DFT results

Calculations on Na2Zn3Te4 (space group P-43m, #215) with LDA yield a volume of the unit cell of 254.7 Å³, a number of formula units Z of 1 and a volume per atom of 28.30 Å³.
With r2SCAN+SOC, we obtain for Hf2PdAu3 (space group P4mm, #99) a cell volume (Z = 1) of 106.9 Å³ and a volume per atom of 17.82 Å³.
Calculations on MgGa3Sn (space group Pmmn) with r²SCAN yield a cell volume (10 atoms) of 209.6 Å³.
With r²SCAN, we obtain for CsCrF4 (space group P-62m) a conventional cell volume of 309.8 Å³, a number of atoms in the cell of 18 and a volume per atom of 17.21 Å³.
With r²SCAN, we obtain for AlN (space group Fm-3m, #225) a unit cell volume of 65.63 Å³, a number of formula units Z of 4 and a volume per atom of 8.204 Å³.
With PBE+D3, we obtain for ZnCdTe2 (space group P-4m2, #115) a cell volume of 127.8 Å³ and a number of formula units Z of 1.
Calculations on SrAsH (space group R3m) with BLYP yield a cell volume V (hexagonal axes) of 215.1 Å³, a number of atoms in the cell of 9 and a volume per atom of 23.90 Å³.
Calculations on Cd3SeTe2 (space group P3m1) with PET-MAD-S 1.6 (machine-learned potential) yield a unit cell volume (Z = 1) of 198.4 Å³ and a volume per atom of 33.07 Å³.
Calculations on Ba2MgWSe6 (space group Fm-3m) with GGA-PBEsol yield a cell volume V (Z = 4) of 1036 Å³ and a volume per atom of 25.89 Å³.
Calculations on ZrTi4N5 (space group R-3m) with LAK yield a volume of the conventional unit cell (hexagonal axes) of 308.9 Å³ and a number of atoms in the cell of 30.
With r²SCAN, we obtain for Ni3Cu2Al (space group P4mm, #99) a unit cell volume (Z = 2) of 133.6 Å³.
Calculations on Sr4ZnPbN2 (space group Cmmm) with r2SCAN+rVV10 yield a cell volume of 393.8 Å³ and a number of atoms in the cell of 16.
With r²SCAN, we obtain for InAlSb2 (space group P3m1, #156) a conventional cell volume of 129.1 Å³ and a number of formula units Z of 1.
Calculations on Zr2PdSb3 (space group P-4m2, #115) with MS-PBEl yield a unit cell volume of 133.1 Å³ and a number of formula units Z of 1.
Calculations on Nb2O5 (space group P2_1/m, #11) with r2SCAN+D3(BJ) yield a unit cell volume of 173.3 Å³ and a number of formula units Z of 2.
Calculations on CsVSe2 (space group C2/c, #15) with SevenNet-l3i5 (machine-learned potential) yield a volume of the unit cell (Z = 4) of 565.0 Å³ and a volume per atom of 35.32 Å³.
With GGA-PBE, we obtain for Hf3Si3N8 (space group R3, #146) a unit-cell volume (hexagonal axes) of 501.1 Å³ and a number of formula units Z of 3.
With PET-OMAD-S (machine-learned potential), we obtain for Bi3SbTe3 (space group P2_1/m, #11) a volume of the conventional unit cell of 484.2 Å³, a number of atoms in the cell of 14 and a volume per atom of 34.59 Å³.
With r²SCAN, we obtain for GeSi2P4 (space group I4/m, #87) a unit cell volume of 1562 Å³, a number of atoms in the cell of 56 and a volume per atom of 27.89 Å³.
With r²SCAN, we obtain for Fe4Ru3Pd (space group P-6m2, #187) a unit cell volume of 105.3 Å³ and a number of formula units Z of 1.
With r²SCAN, we obtain for YCo3Ti2N4 (space group C2/m, #12) a unit cell volume (Z = 16) of 1771 Å³ and a volume per atom of 11.07 Å³.
Calculations on Cd2SeS (space group P3m1, #156) with HSE yield a volume of the conventional unit cell of 108.7 Å³ and a number of atoms in the cell of 4.
With PET-OMat-S (machine-learned potential), we obtain for Ga3AlAs2Bi2 (space group P3m1, #156) a unit cell volume of 227.7 Å³ and a number of formula units Z of 1.
Calculations on Mo4SnGeC2 (space group P-6m2, #187) with r²SCAN yield a conventional cell volume of 112.2 Å³, a number of atoms in the cell of 8 and a volume per atom of 14.02 Å³.
Calculations on Cu3AlIn2Se6 (space group C2) with r2SCAN+D3(BJ) yield a volume of the conventional unit cell of 542.3 Å³ and a number of atoms in the cell of 24.
With r2SCAN+rVV10, we obtain for NiGeO3 (space group R-3, #148) a cell volume (hexagonal axes) of 285.3 Å³ and a number of atoms in the cell of 30.
With vdW-DF-cx, we obtain for Bi2Te (space group P-3m1, #164) a unit-cell volume of 413.3 Å³, a number of formula units Z of 4 and a volume per atom of 34.44 Å³.
With PET-MAD-S 1.6 (machine-learned potential), we obtain for In3GaP4 (space group Cm, #8) a cell volume V of 388.3 Å³ and a number of formula units Z of 2.
Calculations on Na2SrTeI2 (space group P4/nmm, #129) with r2SCAN+rVV10 yield a volume of the conventional unit cell of 416.6 Å³ and a number of atoms in the cell of 12.
With r2SCAN+SOC, we obtain for SrMgAg2Si2 (space group P-3m1) a conventional cell volume (6 atoms) of 124.5 Å³.
With EAM (force field), we obtain for Ag5Al2 (space group R-3m, #166) a unit cell volume (hexagonal axes) of 353.3 Å³ and a number of atoms in the cell of 21.
With r²SCAN, we obtain for Ti7Bi2 (space group P-62m, #189) a cell volume V (9 atoms) of 174.2 Å³ and a volume per atom of 19.36 Å³.